Calculated properties

Ta2PdS6 in C2/m, point defect P_S, 4i site at (0.01, 0, 0.24), under the growth conditions most favorable for the defect by r²SCAN+rVV10 with HSE06 band edges -> energy of defect formation with the Fermi level at the gap centre 1.74 eV
CsTl(NO3)2 in C2/c by r²SCAN -> occupation n_5p per Cs atom 6.0, centre of gravity of the occupied Cs 5p states with respect to the top of the valence band -6.00 eV, occupation n_6s per Tl atom 1.9, centre of gravity of the occupied Tl 6s states with respect to the top of the valence band -2.30 eV, occupation n_6p per Tl atom 0.5, centre of gravity of the occupied Tl 6p states with respect to the top of the valence band -4.30 eV
TlPm(SeO4)2 in C2/m by r²SCAN -> electron effective mass 0.85 m_0
AgHgPS4 in Pc by r²SCAN (remark: without LO-TO splitting) -> highest-frequency Γ mode without LO–TO splitting 539 cm⁻¹
ScI3 in R-3, Al on Sc's site by r²SCAN+rVV10 with HSE06 band edges -> unpaired-spin count for q = +1 1, unpaired-spin count for q = 0 0.00, unpaired-spin count for q = -1 1
LaGd2Mg3Ir3 in Amm2 by r²SCAN -> minimum Mg–Ir interatomic distance 2.67 Å, minimum Gd–Ir interatomic distance 2.98 Å, minimum La–Ir interatomic distance 3.04 Å
Al2O3 in P2/m by r²SCAN -> modulus of rigidity 54 GPa, E-modulus 138 GPa [measured: Al2O3 (corundum, R-3c): Young's modulus 400 GPa (ceramic, sintered); Al2O3 (phase not stated): shear modulus 160 GPa (298 K)]
film of BaO(100) on CaTiO3(010) by r²SCAN+rVV10 with HSE06 band edges -> VBM of BaO relative to CaTiO3 0.544 eV, CBM of BaO relative to CaTiO3 -0.156 eV